{"formula": "In2S3", "sg": "R-3c", "xc": "PBEsol", "unit cell volume (hexagonal axes) [Å³]": 659.0, "number of atoms in the cell": 30}